Ba₂NdAlO₅ [P2₁]
functional: the Bethe-Salpeter equation (on r2SCAN's bands)
lowest singlet exciton binding energy from the Bethe–Salpeter equation: 0.725 eV
exciton singlet–triplet splitting: 68.2 meV
first bright exciton's oscillator strength in its most strongly absorbed polarisation: 0.4 per nm³
total oscillator strength per unit volume of the lowest-energy bright exciton: 0.14 per nm³
splitting between the lowest singlet and the first non-dark singlet: 0.000 meV
energy separation from S1 to the first bright excitonic state: 145 meV

TlPF₆ [R3̄m]
functional: the Bethe-Salpeter equation (on r2SCAN's bands)
lowest singlet exciton binding energy from the Bethe–Salpeter equation: 1.752 eV
exciton singlet–triplet splitting: 2033.9 meV
first bright exciton's oscillator strength in its most strongly absorbed polarisation: 18.5 per nm³
total oscillator strength per unit volume of the lowest-energy bright exciton: 6.18 per nm³
splitting between the lowest singlet and the first non-dark singlet: 0.000 meV
energy separation from S1 to the first bright excitonic state: 0.000 meV

Sr₃In₂O₆ [I4/mmm], gap: G0W0
functional: the Bethe-Salpeter equation (on r2SCAN's bands)
lowest singlet exciton binding energy from the Bethe–Salpeter equation: 0.292 eV
E(first bright exciton) − E(S1): 0.000 meV
splitting between the lowest singlet and the first non-dark singlet: 0.000 meV
total oscillator strength per unit volume of the lowest-energy bright exciton: 0.30 per nm³
first bright exciton's oscillator strength in its most strongly absorbed polarisation: 0.9 per nm³
exciton singlet–triplet splitting: 45.3 meV